Rh3Pt3Sn2 (Pmmm); DFT (r2SCAN); reflectance (450 nm) 60 %; reflectance (550 nm) 64 %; reflectance (633 nm) 64 %; reflectance (650 nm) 65 %
MoTa2HfC4 (C2/m); DFT (PBEsol); lowest optical phonon at the zone centre (negative if imaginary) 63.78 cm⁻¹